At the r2SCAN level, the (10-110) surface plane of Hf5CN4 [R-3m] (Hf5CN4 termination above Hf5CN4) shows a WF of 2.31 eV.

According to r2SCAN, the (110) surface plane of half-Heusler TaFeSb (spin-unpolarized) has a WF of 4.18 eV.

At the PBEsol level, the (010) surface plane of Ba2CaTaO6 [C2/m] (slab thickness = 5.9 Å) shows a WF of 5.11 eV.

At the r2SCAN level, the (21-30) surface of RbAg3Au2 [P6/mmm] shows a WF of 3.21 eV.

According to r²SCAN+rVV10, the (211) surface plane of Ba4Bi3 [I-43d] (Ba termination above Ba and Bi) has a WF of 2.47 eV.

According to r²SCAN+rVV10, the (20-1) surface plane of SrYPd2 [P21/m] has a WF of 2.87 eV.

At the PBEsol level, the (110) surface plane of NbW2Mo8 [C2/m] (slab thickness = 8.3 Å) shows a WF of 4.22 eV.

At the r2SCAN level, the (211) surface plane of Rh2WO6 [P42/mnm] shows a WF of 5.64 eV.

According to r2SCAN, the (0001) surface plane of Y8SiSe4S3 [R-3m] (4 Y termination above SiS3) has a WF of 3.71 eV.

According to r2SCAN, the (10-10) surface plane of LaNiP [P63/mmc] (Ni (out of NiP) termination above P (out of NiP) and 2 La) has a WF of 3.40 eV.

At the MS1 level, a two-dimensional (2D) nanosheet of IrPt2S6 [C2/m] (2-layer) shows a WF of 6.10 eV.

According to r²SCAN+D3(BJ)+SOC, the (110) surface plane of Mg5LaAg4 [P4/mmm] (slab thickness = 9.3 Å) has a WF of 3.72 eV.